Sc4ZrCu5 (space group P4/mmm) by r²SCAN -> net magnetic moment 0.0 μB per atom